DFT results

- TiMn3Pt12 in P4/mmm, no. 123: DFT (r2SCAN) m(Ti) -0.05 μB